1. RbNa2Te4 (C2/c): r²SCAN+rVV10 EFG tensor eigenvalue V<sub>zz</sub> for Rb -3.03 ×10²¹ V/m², η<sub>Q</sub>(Rb) 0.26, Rb NQCC (absolute value) 9.79 MHz, highest nuclear quadrupole resonance frequency of rubidium 4.95 MHz, EFG tensor eigenvalue V<sub>zz</sub> for Na -0.54 ×10²¹ V/m², η<sub>Q</sub>(Na) 0.76
2. MgCu<sub>2</sub>SiSe<sub>2</sub>S<sub>2</sub> (Fmm2), hole carriers: r²SCAN with spin–orbit coupling S (900 K, doping 1e+18 cm⁻³) 799 μV K⁻¹, S (900 K, doping 1e+19 cm⁻³) 600 μV K⁻¹, S (900 K, doping 1e+20 cm⁻³) 404 μV K⁻¹, S (900 K, doping 1e+21 cm⁻³) 218 μV K⁻¹
3. zinc-blende BP, uniaxial [110] strain of +2%: B1WC computed energy gap 1.83 eV [measured: unstrained BP (zinc blende, F-43m): band gap 2.0 eV]
4. NpCrBa<sub>2</sub>O<sub>6</sub> (Fm-3m): r²SCAN+U Np 5f electron count per atom (filled states) 3.6, centroid of the occupied Np 5f PDOS (E<sub>VBM</sub> = 0) -2.06 eV, O 2p electron count per atom (filled states) 4.9, centroid of the occupied O 2p PDOS (E<sub>VBM</sub> = 0) -3.25 eV
5. MgHgTe2 (Amm2): DFT-HSE06 relative energy E<sub>rel</sub> (reference: I-42d ordering) -2.419 meV per atom
6. CdTl<sub>4</sub>I<sub>6</sub> (P4/mnc): r²SCAN+rVV10 shifted to the HSE06 gap refractive index extrapolated to infinite wavelength 2.50, optical dielectric constant 6.24, refractive index n (λ = 589 nm) 2.70, birefringence in the long-wavelength limit 0.021, birefringence at 589 nm 0.027, direct-transition absorption onset at α = 1 × 10⁴ cm⁻¹ 3.15 eV
7. AlIn<sub>3</sub>AsSb<sub>3</sub> (Pm): SCAN0 computed energy gap 0.89 eV
8. TaWMoC3 (R3): DFT-PBEsol ab-plane ρ × λ 10.62 10⁻¹⁶ Ω m², ρλ product along [001] 11.18 10⁻¹⁶ Ω m², Poisson's ratio ν<sub>H</sub> in the Hill approximation 0.244, longitudinal wave velocity of the polycrystalline aggregate 7.111 km/s, polycrystalline shear wave velocity 4.139 km/s, Θ<sub>D</sub> (elastic) 623.0 K